DFT results

| Compound | Theory | Result |
|---|---|---|
| rock-salt KF(100) with a β′-TaRu(111) overlayer | r²SCAN+rVV10 | minimum atom–atom distance between film and substrate 2.14 Å; interface dipole barrier 3.75 eV |
| I4/mmm TaNi2(001) on R-3c AlF3(01-12) | r²SCAN+rVV10 | minimum atom–atom distance between film and substrate 1.92 Å; interface dipole barrier -1.02 eV |
| α-SrTa2O6(101) with a rhombohedral SrSn2As2(0001) overlayer | r²SCAN+rVV10 | minimum atom–atom distance between film and substrate 2.21 Å; interface dipole barrier 1.40 eV |
| tetragonal ZnSnAs2(100) with a cubic AlAs(100) overlayer, fit 3 | r²SCAN+rVV10 | d_min across the interface 2.42 Å |
| cubic HfO2(111) with a D0a TaNi3(010) overlayer | r²SCAN+rVV10 | minimum atom–atom distance between film and substrate 2.03 Å; interface dipole barrier 0.18 eV |
| rhombohedral LaCuO2(01-12) with a hexagonal Nd(0001) overlayer | r²SCAN+rVV10 | minimum atom–atom distance between film and substrate 2.28 Å; interface dipole barrier 0.86 eV |
| half-Heusler ZrCoBi(110) with a fcc Ag(111) overlayer, fit 3 | r²SCAN+rVV10 | minimum atom–atom distance between film and substrate 2.71 Å; interface dipole barrier 0.680 eV |
| orthorhombic PtO2(110) with a rutile RuO2(110) overlayer | r²SCAN+rVV10 | minimum atom–atom distance between film and substrate 1.96 Å; interface dipole barrier -1.72 eV |
| orthorhombic LaGaO3(110) with an orthorhombic Cu2GeTe3(121) overlayer | r²SCAN+rVV10 | minimum atom–atom distance between film and substrate 1.83 Å; interface dipole barrier 1.61 eV |
| hexagonal MoS2(0001) with an antiperovskite Ti3InN(110) overlayer | r²SCAN+rVV10 | minimum atom–atom distance between film and substrate 2.32 Å; interface dipole barrier -1.50 eV |
| cubic SrTiO3(110) with a cubic TiW(110) [bcc (110)] overlayer | r²SCAN+rVV10 | minimum atom–atom distance between film and substrate 1.95 Å; interface dipole barrier 0.700 eV |
| orthorhombic BaI2(100) with a hexagonal WC(10-10) overlayer | r²SCAN+rVV10 | minimum atom–atom distance between film and substrate 3.00 Å; interface dipole barrier -0.105 eV |
| hexagonal Pt2Ge(10-11) with a tetragonal NbP(001) overlayer | r²SCAN+rVV10 | minimum atom–atom distance between film and substrate 2.46 Å |
| hexagonal Sc2O2S(0001) with a monoclinic CuAl(11-2) overlayer | r²SCAN+rVV10 | minimum atom–atom distance between film and substrate 1.82 Å; interface dipole barrier 1.12 eV |
| orthorhombic MgSiN2(010) with a hexagonal Ti3Se4(10-10) overlayer | r²SCAN+rVV10 | minimum atom–atom distance between film and substrate 1.85 Å; interface dipole barrier -0.02 eV |
| orthorhombic AlO2H(100) with a δ-NbN(100) overlayer | r²SCAN+rVV10 | minimum atom–atom distance between film and substrate 1.64 Å; interface dipole barrier 0.408 eV |
| P213 RhSi(110) on Fm-3m SrF2(110) | r²SCAN+rVV10 | minimum atom–atom distance between film and substrate 1.72 Å; interface dipole barrier 2.24 eV |
| P63/mmc Co(0001) on P63mc InN(0001)A | r²SCAN+rVV10 | minimum atom–atom distance between film and substrate 1.83 Å; interface dipole barrier 0.30 eV |
| trigonal GeO2(10-11) with a B20 PdGa(110) overlayer | r²SCAN+rVV10 | minimum atom–atom distance between film and substrate 1.87 Å |
| perovskite YScO3(100) with a C15 HfMo2(110) overlayer | r²SCAN+rVV10 | minimum atom–atom distance between film and substrate 2.01 Å; interface dipole barrier 1.23 eV |
| cubic PbTe(100) with an orthorhombic PdSi(101) overlayer | r²SCAN+rVV10 | minimum atom–atom distance between film and substrate 2.75 Å; interface dipole barrier 0.670 eV |
| cubic CuI(110) with a bcc Ta(110) overlayer | r²SCAN+rVV10 | minimum atom–atom distance between film and substrate 2.57 Å; interface dipole barrier 0.824 eV |
| I41/amd Sn(110) on Pmn21 Cu2MgSiS4(010) | r²SCAN+rVV10 | minimum atom–atom distance between film and substrate 2.62 Å; interface dipole barrier -0.164 eV |
| P63/mmc Ta3AlC2(0001) on F-43m LiZnP(110) | r²SCAN+rVV10 | minimum atom–atom distance between film and substrate 2.52 Å; interface dipole barrier 1.92 eV |